{"compound": "ZnSeO₃·H₂O", "space_group": "P2₁/c, No. 14", "method": "r2SCAN+rVV10", "mean on-site interatomic force constant (IFC) for Zn [N/m]": 142, "mean on-site interatomic force constant (IFC) for H [N/m]": 266, "mean on-site interatomic force constant (IFC) for Se [N/m]": 545, "mean on-site interatomic force constant (IFC) for O [N/m]": 311}
{"compound": "AlCdAgTe₃(201)", "space_group": "C222, No. 21", "method": "DFT-r2SCAN", "surface formation energy [J/m2]": 0.33}
{"compound": "Hg6TeS5", "space_group": "P31m", "method": "Stillinger-Weber (force field)", "frequency of the lowest Γ-point optical mode (negative values denote imaginary frequencies) [cm⁻¹]": 50.65}
{"compound": "VPd5", "space_group": "Cmmm", "method": "DFT-PBEsol", "shear elastic modulus [GPa]": 79, "Young's modulus E [GPa]": 210}
{"compound": "sulvanite-type copper vanadium telluride", "space_group": "P4̄3m, No. 215", "method": "r2SCAN with spin–orbit coupling", "remark": "The undoped crystal's own electrons and holes change the coefficient by 10 μV/K or more up to 10¹⁸ per cm³ at 600 K and up to 10¹⁹ at 900 K, and the second set's often at heavier doping and lower temperature too. Those values hang on the gap, and on giving electrons and holes the same relaxation time. r2SCAN usually makes a gap too narrow. HSE06 gives these bands a gap of 1.00 eV", "intrinsic thermopower at 600 K [μV/K]": 388, "intrinsic thermopower at 900 K [μV/K]": 281}
{"compound": "Ag₂BaAs₂", "space_group": "I4/mmm, No. 139", "system": "-0.8% uniaxial strain parallel to [001]", "method": "optB88-vdW", "DOS near EF (about ±0.2 eV) [states/eV per atom]": 0.393, "E_strained − E_unstrained [meV/atom]": 0.179, "uniaxial stress (+ tensile, − compressive) [GPa]": -0.347}
{"compound": "holmium pentaphosphide", "space_group": "P2₁/m, No. 11", "method": "DFT-HSE06", "carrier concentration n = p in the undoped material at 300 K [cm^-3]": 3.4e+13, "carrier concentration n = p in the undoped material at 600 K [cm^-3]": 6.5e+16, "carrier concentration n = p in the undoped material at 900 K [cm^-3]": 1.2e+18}
{"compound": "La3Rh4P4", "space_group": "Immm", "method": "DFT-r2SCAN", "absorption cross section per unit volume of a small sphere in water from 400 to 700 nm [μm²/μm³]": 12, "absorption cross section per unit volume of a small sphere in water from 700 to 1350 nm [μm²/μm³]": 5.3}
{"compound": "MoTeO₆", "space_group": "R3̄, No. 148", "system": "native O interstitial", "method": "DD-RSH-CAM", "(+/0) thermodynamic transition level above the valence band edge [eV]": 3.02, "donor ionization energy (+/0) [eV]": 0.45}
{"compound": "ZnSe2O5", "space_group": "Pbcn", "system": "(110) surface, ending in O over Zn", "method": "DFT-r2SCAN", "O surface-atom displacement along the outward normal, referenced to the slab center [Å]": 0.19}
{"compound": "SiO₂(amorphous)/HfO₂(largely crystalline) with a layer of 50% Ca–50% Sm mixed oxide", "method": "DFT-r2SCAN", "remark": "a learned potential made the glass", "Vt shift [V]": -0.645, "thickness gain [Å]": 2.426, "ΔE per cation vs. crystalline oxide [eV]": -0.474}
{"compound": "tetragonal silver indium selenide", "system": "-4.5% uniaxial strain parallel to [110]", "method": "DFT (LDA)", "frequency of the lowest Γ-point optical mode (negative values denote imaginary frequencies) [cm⁻¹]": 26.39}
{"compound": "CoNi2Pd", "space_group": "P4/mmm", "system": "+2% biaxial strain in the (001) plane", "method": "PBEsol+DMFT", "largest long-lived d-shell local moment in the paramagnetic state [μB]": 1.429, "highest instantaneous on-site magnetic moment of the d electrons [μB]": 1.811, "quasiparticle mass renormalization": 3.239}
{"compound": "BeCd₆S₇", "space_group": "R3m, No. 160", "method": "DFT-r2SCAN", "frequency of the lowest Γ-point optical mode (negative values denote imaginary frequencies) [cm⁻¹]": 22.92, "mean electronic dielectric constant ε∞": 5.417, "direction-averaged n(0)": 2.327}
{"compound": "Ca7MgZn2", "space_group": "I4/mmm", "method": "DFT-r2SCAN", "number of electrons in occupied 3d states per Zn atom": 10, "DOS-weighted average of E − EF over occupied Zn 3d states [eV]": -7.07}
{"compound": "IrRu₂YB", "space_group": "P4/mmm, No. 123", "method": "DFT-r2SCAN", "number of electrons in occupied 4d states per Y atom": 2.1, "DOS-weighted average of E − EF over occupied Y 4d states [eV]": -2.25, "number of electrons in occupied 4d states per Ru atom": 7.3, "DOS-weighted average of E − EF over occupied Ru 4d states [eV]": -2.03, "number of electrons in occupied 5d states per Ir atom": 7.9, "DOS-weighted average of E − EF over occupied Ir 5d states [eV]": -2.83}